r²SCAN predicts that ordered Hf0.875Zr0.125O2 (space group P-1) has a κ-weighted median phonon MFP (r2SCAN, BTE, 300 K) of 54.7 nm and a fractional four-phonon contribution to the inverse lifetime of heat-carrying phonons at 300 K from Boltzmann transport theory at the r2SCAN level of 3.0 %.